First-principles data

According to DFT (r2SCAN), amorphous Ni–Hf alloy (78 at.% Ni and 22 at.% Hf) (remark: a learned potential made the glass; some cells are partly ordered) has a vibrational entropy (300 K) of 4.03 k_B per atom and an E_ZPE of 32.0 meV atom⁻¹.
According to DFT (r2SCAN), amorphous Co–Nb–Ni–Si alloy (50 at.% Co, 20 at.% Nb, 15 at.% Ni and 15 at.% Si) (remark: a learned potential made the glass; some cells are partly ordered) has a vibrational entropy (300 K) of 3.49 k_B per atom and an E_ZPE of 38.8 meV atom⁻¹.
According to r2SCAN+rVV10, a-Si-Mg-O-N (cation ratio Si:Mg = 77:23, N/(N+O) = 0.32) (remark: a learned potential made the glass) has a vibrational entropy (300 K) of 1.55 k_B per atom and an E_ZPE of 101 meV atom⁻¹.
According to DFT (r2SCAN), amorphous Fe–Co–Zr–B alloy (45 at.% Fe, 35 at.% Co, 5 at.% Zr and 15 at.% B) (remark: a learned potential made the glass) has a vibrational entropy (300 K) of 3.21 k_B per atom and an E_ZPE of 44.9 meV atom⁻¹.